DFT results

With MACE-MPA-0 (machine-learned potential), we obtain for Al2O6ScY [#14] a cell volume V (Z = 2) of 230.7 Å³.